First-principles data

formula & symmetry & theory & result \\
\hline
SrMg2As2 & P-3m1 & r2SCAN+rVV10 & rms displacement at 298 K (Sr, c) 0.092 Å; rms displacement at 298 K (Sr, perpendicular to c) 0.093 Å; rms displacement at 298 K (Mg, c) 0.094 Å; rms displacement at 298 K (Mg, perpendicular to c) 0.096 Å; rms displacement at 298 K (As, c) 0.085 Å; rms displacement at 298 K (As, perpendicular to c) 0.084 Å \\
HgInAsSe & R3m & r2SCAN+rVV10 & rms displacement at 298 K (Se, c) 0.123 Å; rms displacement at 298 K (Se, perpendicular to c) 0.151 Å \\
Sc$_2$Cu$_2$Ba$_3$O$_5$S$_2$ & I4/mmm & r²SCAN & rms displacement at 298 K (Ba, c) 0.096 Å; rms displacement at 298 K (Ba, perpendicular to c) 0.081 Å; rms displacement at 298 K (Cu, c) 0.124 Å; rms displacement at 298 K (Cu, perpendicular to c) 0.170 Å; rms displacement at 298 K (Sc, c) 0.076 Å; rms displacement at 298 K (Sc, perpendicular to c) 0.064 Å \\
6H-perovskite Ru$_2$GdBa$_3$O$_9$ & - & r²SCAN & rms displacement at 298 K (Ba, c) 0.108 Å; rms displacement at 298 K (Ba, perpendicular to c) 0.090 Å; rms displacement at 298 K (Gd, c) 0.060 Å; rms displacement at 298 K (Gd, perpendicular to c) 0.065 Å; rms displacement at 298 K (Ru, c) 0.059 Å; rms displacement at 298 K (Ru, perpendicular to c) 0.060 Å \\